DFT results

MgPd3Sb2 (C2/m) by r²SCAN => formation energy relative to the convex hull 95 meV atom⁻¹, cohesive energy 3.65 eV atom⁻¹, electronic density of states at the Fermi level N(E_F) 0.37 per eV per atom, bare electronic specific heat coefficient γ 5.28 mJ/(mol K²), density ρ 8.47 g/cm3, formation energy with SOC -0.457 eV atom⁻¹